Q: What does optB88-vdW give for yttrium monocarbide in P-6m2, No. 187?
A: The mean atomic volume is 17 Å³ per atom.

Task: estimate the r²SCAN+rVV10 result for Na2TlPaTe4 in P2/m.
Answer: electron effective mass along b 4.5 m_0 and effective mass of electrons at an angle of 2° to [101] 22 m_0

Q: What does r²SCAN give for LiCu2PSe4 in I-42m?
A: The E above hull is 8 meV/atom, the cohesive energy per atom is 3.30 eV/atom and the ρ_calc is 4.70 g/cm3.

Task: estimate the r²SCAN result for SnCa4P in P4/mmm, No. 123.
Answer: average Bader charge of Ca 1.32 e, average Bader charge of Sn -2.83 e and average Bader charge of P -2.44 e